DFT results

TaCuGe2 (P4/nmm) by HSE06 → B0 159 GPa
YCuAuGa2 intermetallic (No. 129) by r2SCAN → Y-site Vzz 1.96 ×10²¹ V/m², Y-site field-gradient asymmetry parameter 0.00, Cu-site Vzz 0.61 ×10²¹ V/m², Cu-site field-gradient asymmetry parameter 0.00, unsigned quadrupole coupling constant (QCC) of Cu 3.26 MHz, highest NQR transition frequency for Cu 1.63 MHz
Dy4UC4 (C2/m) by r2SCAN (remark: 4f moments left out; the magnetic order is undecided) → net spin moment 0.06 μB per atom
TiP2 (Pnma) by r2SCAN → unscreened Drude plasma energy 2.28 eV, smallest principal Drude plasma energy ħω_p 1.71 eV, percentage of solar radiation absorbed by an opaque slab 48 %, luminous transmittance of a 10 nm thick film 17 %, mean imaginary dielectric constant ε₂ due to interband transitions at wavelengths of 800 to 2500 nm 24
NiIn(BO3)2 (No. 2) by r²SCAN+U → rate of change of the band gap with pressure 23.7 meV/GPa, calculated band gap volume deformation potential -3.71 eV, calculated logarithmic volume derivative of the minimum direct bandgap -2.96 eV, relative change in magnetic moment per unit volumetric strain, (dM/M)/(dV/V) 2.27, bulk modulus 157 GPa
Zr4Au3 intermetallic (No. 139) by r2SCAN → shortest Zr–Au distance 2.85 Å
calcium lanthanum nickel nitride Ca3La12Ni5N15 (No. 3), (30-1) slab by r2SCAN → specific surface energy 0.69 J/m²
silver metasilicate (No. 19), erbium replacing silver, 4a site at x = 0.1, y = 0.13, z = 0.62, in equilibrium with the competing phases the host would decompose into by r²SCAN with HSE06 band edges (remark: further charges may be stable) → defect formation energy with EF halfway between the VBM and CBM 2.31 eV
Ag6ZnF8 (R-3) by r2SCAN → density of states effective mass for electrons 0.49 m₀, effective conduction band density of states (300 K) 8.6e+18 per cm³, energy separation to the next conduction band 4.47 eV, effective hole mass 11 m₀, density-of-states mass md* for holes 21 m₀, valence-band effective DOS at 300 K 2.3e+21 per cm³
YbMgGa4 intermetallic (No. 187) by r2SCAN → ρλ product along the least favorable axis 55.6 ×10⁻¹⁶ Ω m²
yttrium bismuth selenide YBiSe3 (No. 160) by r2SCAN → net spin moment 0.00 μB per atom
calcium magnesium nickel fluoride CaMgNiF6 (No. 163), T/K = 300 by r²SCAN+U → cubic-to-harmonic force ratio in percent at classical thermal displacements 21, four-phonon percentage of the total scattering rate of heat-carrying phonons 7, coherence contribution to lattice thermal conductivity in percent 8
vanadium ruthenium arsenide VRuAs (No. 216) by r2SCAN → average Bader volume per V atom 10.7 Å³, average Bader volume per Ru atom 18.0 Å³, average Bader volume per As atom 18.8 Å³
YAl7N8 (Cm), Y 3d core level, reference: yttrium, in space group 194 by r2SCAN → BE relative to the VBM 153.81 eV, core-level ΔEb -1.99 eV, core-level shift in the initial-state approximation -4.00 eV, screening contribution to the core-level shift 2.02 eV
FeNbF6 (P-1) by r²SCAN+U → elastic stiffness constant C11 26.2 GPa, elastic stiffness constant C12 -5.5 GPa, elastic stiffness constant C13 15.0 GPa, elastic stiffness constant C22 32.2 GPa, elastic stiffness constant C23 20.5 GPa, elastic stiffness constant C33 64.3 GPa
niobium nickel telluride Nb2NiTe6 (No. 12) by r²SCAN+rVV10 → formation energy from the elements -0.41 eV/atom